Simulation summary

formula; space group; system; method; remark; result
Ni3Se4O2; R3; -; optB88-vdW; -; density of states N(E) averaged over approximately EF ± 0.4 eV 0.673 states/eV per atom
As2 Hf1 Ti2 Zr1; Cmmm, No. 65; -; vdW-DF-cx; -; density of states N(E) averaged over approximately EF ± 0.4 eV 0.599 states/eV per atom
Ag2 Ca1 Se4; I41/a, No. 88; at 1 GPa; BLYP; -; density of states N(E) averaged over approximately EF ± 0.4 eV 0.432 states/eV per atom
Mo5 Ta1 Ti2; Fmmm, No. 69; -; DFT-PBEsol; -; density of states N(E) averaged over approximately EF ± 0.4 eV 0.928 states/eV per atom
Fe3 La2 Si6 Y1; C2/m, No. 12; -; DFT-PBEsol; -; "density of states N(E) averaged over approximately EF ± 0.4 eV 0.738 states/eV per atom; G_VRH 58.90 GPa; isotropic Young's modulus in the Voigt–Reuss–Hill (VRH) scheme 153.4 GPa; highest Γ-point phonon frequency of the simulation cell 387.8 cm^-1; ΔH_mix relative to LaFeSi2 (R-3m) and YFeSi2 (R-3m) 12.20 meV per atom; Poisson's ratio from the Hill-averaged bulk and shear moduli 0.302"
N1 Sc2; R-3m, No. 166; -; DFT-HSE06; -; density of states N(E) averaged over approximately EF ± 0.4 eV 0.563 states/eV per atom
TaPtTe5; P21/m; neutral Te vacancy (2-fold site), 28-atom cell; rVV10; -; density of states N(E) averaged over approximately EF ± 0.4 eV 0.391 states/eV per atom
Hf3 O1 Zr1; Pm-3m, No. 221; -; TM; -; density of states N(E) averaged over approximately EF ± 0.4 eV 0.744 states/eV per atom
C2 Ge3 La2 Si1 W4; I4mm, No. 107; -1.6% uniaxial strain along [110]; revTPSS; -; density of states N(E) averaged over approximately EF ± 0.4 eV 0.454 states/eV per atom
In2 Mg1 Pd1 Pt2 Zr3; Cm, No. 8; neutral In-on-Zr antisite defect (In_Zr) (13-fold site), 27-atom cell; DFT-PBEsol; -; density of states N(E) averaged over approximately EF ± 0.4 eV 0.533 states/eV per atom
Hf1 N2 W1; P-6, No. 174; -; DFT-PBEsol; -; density of states N(E) averaged over approximately EF ± 0.4 eV 0.163 states/eV per atom
ordered FeS0.5Se0.5; P4mm, No. 99; Cl on the S site (Cl_S), 1 in 8; r2SCAN+rVV10; doubtful; density of states N(E) averaged over approximately EF ± 0.4 eV 0.612 states/eV per atom
Fe6 Ga2 N1; P4/mmm, No. 123; Cr on the Fe site (Cr_Fe) (12-fold site), 1 in 24; DFT-PBEsol; -; "density of states N(E) averaged over approximately EF ± 0.4 eV 0.962 states/eV per atom; spin polarization ratio near the Fermi energy -17.57 %; cell spin magnetic moment 32.19 μ_B; maximum spin magnetic moment on a single atom 2.343 μ_B"
In1 Pt2 Zr1; P42/mmc, No. 131; -; MVS; -; density of states N(E) averaged over approximately EF ± 0.4 eV 0.624 states/eV per atom
CaLa2Zn; P4/mmm; -; DFT-r2SCAN; -; density of states N(E) averaged over approximately EF ± 0.4 eV 1.131 states/eV per atom
Nb1 S1 Se3 Ta1; P-3m1, No. 164; at 8 GPa; r2SCAN+D3(BJ); -; "density of states N(E) averaged over approximately EF ± 0.4 eV 0.649 states/eV per atom; G_VRH 33.22 GPa; isotropic Young's modulus in the Voigt–Reuss–Hill (VRH) scheme 89.73 GPa; second-order elastic constant C11 213.8 GPa; second-order elastic constant C12 81.86 GPa; second-order elastic constant C13 43.78 GPa"
delta-Pd2Al3; P-3m1, No. 164; Co on the Pd site (Co_Pd), 1 in 18; SOGGA; doubtful: the average over energy may be far from the value at the Fermi level itself, and can even change the other way; density of states N(E) averaged over approximately EF ± 0.4 eV 0.248 states/eV per atom
ScAuAl; P-62c; -0.8% biaxial strain in the (10-10) plane; AM05; -; density of states N(E) averaged over approximately EF ± 0.4 eV 0.444 states/eV per atom
Sn1 Zr2; I4/mcm, No. 140; -; N12; -; density of states N(E) averaged over approximately EF ± 0.4 eV 0.640 states/eV per atom
In2 Rh1; I4/mcm, No. 140; -; WC; -; density of states N(E) averaged over approximately EF ± 0.4 eV 0.508 states/eV per atom
Ga2 Ge3 La4 Si3; C2, No. 5; -; BEEF-vdW; -; density of states N(E) averaged over approximately EF ± 0.4 eV 0.456 states/eV per atom
B1 InSb; -; -; DFT-PBEsol; -; density of states N(E) averaged over approximately EF ± 0.4 eV 0.578 states/eV per atom
Al2P4N3As3; Amm2; on the lattice of Al2B4N3As3; DFT (LDA); -; density of states N(E) averaged over approximately EF ± 0.4 eV 0.292 states/eV per atom
Co3 Si1 U2; P63/mmc, No. 194; -; BEEF-vdW; -; "density of states N(E) averaged over approximately EF ± 0.4 eV 1.458 states/eV per atom; spin polarization ratio near the Fermi energy 31.54 %; maximum spin magnetic moment on a single atom 1.177 μ_B"
Fe2 In1 Y2; Cmmm, No. 65; -; DFT (LDA); -; density of states N(E) averaged over approximately EF ± 0.4 eV 0.967 states/eV per atom
B1 Pd2; Pnnm, No. 58; Ge on the Pd site (Ge_Pd), 1 in 16; DFT-r2SCAN; -; density of states N(E) averaged over approximately EF ± 0.4 eV 0.246 states/eV per atom
Ni7 Pd1 Si8; Cm, No. 8; +2% biaxial strain in the (010) plane; DFT-r2SCAN; -; "density of states N(E) averaged over approximately EF ± 0.4 eV 0.294 states/eV per atom; E_strained − E_unstrained 3.572 meV per atom; ⟨σ∥⟩ (tension positive) 1.863 GPa"
PdSe2; Pa-3; -; r2SCAN+D3(BJ)-ATM+SOC; -; density of states N(E) averaged over approximately EF ± 0.4 eV 0.555 states/eV per atom
A15 V3Sn; -; -; DFT-HSE06; -; density of states N(E) averaged over approximately EF ± 0.4 eV 0.871 states/eV per atom
Co1 Ni1 Ti1 Zn1; F222, No. 22; -; DFT-r2SCAN; doubtful: the average over energy may be far from the value at the Fermi level itself, and can even change the other way; density of states N(E) averaged over approximately EF ± 0.4 eV 0.527 states/eV per atom
Sb3 Se1 Zr5; P63/mcm, No. 193; neutral Se self-interstitial (Se_i), 36-atom cell; OFR2; -; density of states N(E) averaged over approximately EF ± 0.4 eV 0.575 states/eV per atom
Ge6 Ir7 Y4; Im-3m, No. 229; -; vdW-DF3-opt1; -; density of states N(E) averaged over approximately EF ± 0.4 eV 0.384 states/eV per atom